{"compound": "SiSb", "space_group": "C2/m", "method": "r2SCAN+rVV10", "C44 [GPa]": 19.9, "C55 [GPa]": 16.0, "C66 [GPa]": 28.2, "C15 [GPa]": 12.4, "C25 [GPa]": 6.6, "C35 [GPa]": 13.9}
{"compound": "α-quartz GeO2", "space_group": "P3121", "system": "N on O's site next to a vacancy of O", "method": "DFT-HSE06", "remark": "N_O–v_O(-1) has rearranged away from the named sites", "E_bind ((N_{O}-V_{O}) (q = -1) formed from N_{O} (q = -1) + V_{O} (q = 0), positive means attraction) [eV]": 0.66}
{"compound": "Y₂ZrAs₃(001)", "space_group": "I4/mmm", "system": "16.8 Å slab", "method": "DFT-HSE06", "calculated band gap [eV]": 0.00}
{"compound": "NiSi contact on GaAs(110)", "method": "r2SCAN with HSE06 band edges", "remark": "this method failed a lab check: a barrier's change between two contacts on one III–V crystal; this method failed a lab check: a barrier's change between two nitrides or other such compounds on Si or Ge", "n-type barrier height [eV]": 0.60, "p-type barrier height [eV]": 0.63}